crystal	space group	theory	result
orthorhombic VPSe	Immm	PBEsol+DMFT	Sommerfeld constant 11.121 mJ/(mol K²)
tetragonal GaIr3V2	P4/mmm	r²SCAN	hull distance 23 meV per atom; atomization energy per atom 6.14 eV atom⁻¹; density of states at the Fermi energy 0.58 per eV per atom; γ_bare 8.22 mJ/(mol K²); theoretical density 15.01 g cm⁻³; formation energy with SOC -0.539 eV atom⁻¹
hexagonal HfAg2F6	P-62m	r²SCAN	phonon entropy at 50 K 33.3 J/(mol K); phonon entropy at 100 K 87.3 J/(mol K); phonon entropy at 200 K 182.7 J/(mol K); phonon entropy at 298 K 256.5 J/(mol K); phonon entropy at 600 K 401.4 J/(mol K); phonon entropy at 1000 K 513.9 J/(mol K)
monoclinic AlSeO4F	C2/c	r²SCAN	phonon entropy at 50 K 5.6 J/(mol K); phonon entropy at 100 K 24.5 J/(mol K); phonon entropy at 200 K 71.4 J/(mol K); phonon entropy at 298 K 113.4 J/(mol K); phonon entropy at 600 K 211.4 J/(mol K); phonon entropy at 1000 K 294.0 J/(mol K)
LaAg3Ga	Cm	r²SCAN	hull distance 78 meV per atom; atomization energy per atom 3.36 eV atom⁻¹; density of states at the Fermi energy 0.42 per eV per atom; γ_bare 4.95 mJ/(mol K²); theoretical density 8.19 g cm⁻³
monoclinic AgPt3O	Pm	PET-OMat, harmonic, on a structure that the potential relaxed and DFT didn't	upper-to-lower edge frequency ratio of the lowest phonon band gap (machine-learning potential, 1 if no gap) 1.27; zero-point vibrational energy (ZPVE) from a machine-learning interatomic potential 35.4 meV per atom; vibrational entropy at 298 K from a machine-learning potential 179.5 J/(mol K)
TiTa4Mo5	P4/mmm	r²SCAN	hull distance 32 meV per atom; atomization energy per atom 6.62 eV atom⁻¹; density of states at the Fermi energy 0.92 per eV per atom; γ_bare 21.8 mJ/(mol K²); theoretical density 12.63 g cm⁻³; formation energy with SOC -0.158 eV atom⁻¹
rhombohedral Al4Rh3	R-3m	PBEsol+DMFT	Sommerfeld constant 8.519 mJ/(mol K²)